First-principles data

Task: estimate the r2SCAN+rVV10 result for LaPO4 (space group P6222).
Answer: net spin moment 0.00 μB/atom